First-principles data

Within r2SCAN+rVV10, MoS2SeTeW (P3m1) is found to have a D(E_F) with spin-orbit interaction of 0.08 per eV per atom.

Al3Pt5 (Cmmm) was studied in r²SCAN, where its D(E_F) with spin-orbit interaction equals 0.32 per eV per atom and its cohesive energy with SOC equals 5.48 eV per atom.

Al2Ni2PtRhTi2 (P-4m2) was studied in r²SCAN, where its D(E_F) with spin-orbit interaction equals 0.36 per eV per atom and its cohesive energy with SOC equals 5.33 eV per atom.

Within r2SCAN+rVV10, CoNi2Te3 (P21/m) is found to have a D(E_F) with spin-orbit interaction of 0.50 per eV per atom.

Within r²SCAN, Ir2Sc2Zr (P-3m1) is found to have a D(E_F) with spin-orbit interaction of 0.56 per eV per atom and a cohesive energy with SOC of 6.18 eV per atom.

Within r²SCAN, MoV4W3 (Pmmm) is found to have a D(E_F) with spin-orbit interaction of 0.77 per eV per atom.

Within r²SCAN, Fe4Ni5Pt3 (P-1) is found to have a D(E_F) with spin-orbit interaction of 0.75 per eV per atom and a cohesive energy with SOC of 4.88 eV per atom.

Within r²SCAN, IrS4V2 (C2/m) is found to have a D(E_F) with spin-orbit interaction of 0.24 per eV per atom and a cohesive energy with SOC of 4.86 eV per atom.

Within r²SCAN, Cs2SbTl3 (C2/c) is found to have a D(E_F) with spin-orbit interaction of 0.31 per eV per atom.

HgI6Rb (C2/m) was studied in r2SCAN+rVV10, where its D(E_F) with spin-orbit interaction equals 0.11 per eV per atom.

As2IrNiSr (I-4m2) was studied in r²SCAN, where its D(E_F) with spin-orbit interaction equals 0.58 per eV per atom.

PdPtSi (Pnma) was studied in r²SCAN, where its D(E_F) with spin-orbit interaction equals 0.18 per eV per atom.

Within r2SCAN+rVV10, LaPdBi2 (I4/mmm) is found to have a D(E_F) with spin-orbit interaction of 0.50 per eV per atom.

Co2Sb2Y (P4/nmm) was studied in r²SCAN, where its D(E_F) with spin-orbit interaction equals 0.52 per eV per atom.

ThZn4 (I4/mmm) was studied in r²SCAN, where its D(E_F) with spin-orbit interaction equals 0.41 per eV per atom.

Au5La4Pd3 (Pm) was studied in r²SCAN, where its D(E_F) with spin-orbit interaction equals 0.48 per eV per atom.

Within r²SCAN, Ga2In8Sn (C2/m) is found to have a D(E_F) with spin-orbit interaction of 0.44 per eV per atom.

Within r²SCAN, Bi2Pd9Zn (P4/mmm) is found to have a D(E_F) with spin-orbit interaction of 0.31 per eV per atom.

Within r²SCAN, La2ScHfPt2 (Ibam) is found to have a D(E_F) with spin-orbit interaction of 0.95 per eV per atom and a cohesive energy with SOC of 5.63 eV per atom.

Nb5Ta4 (P-3m1) was studied in r²SCAN, where its D(E_F) with spin-orbit interaction equals 1.27 per eV per atom and its cohesive energy with SOC equals 6.87 eV per atom.

YbB2C (P42/mbc) was studied in r²SCAN, where its D(E_F) with spin-orbit interaction equals 0.70 per eV per atom.

BaCuMgSn2 (I-4m2) was studied in r²SCAN, where its D(E_F) with spin-orbit interaction equals 0.27 per eV per atom.

Ni2Sb3 (R-3c) was studied in r²SCAN, where its D(E_F) with spin-orbit interaction equals 0.48 per eV per atom.

H2Ta3 (C2/m) was studied in r²SCAN, where its D(E_F) with spin-orbit interaction equals 0.39 per eV per atom and its cohesive energy with SOC equals 5.65 eV per atom.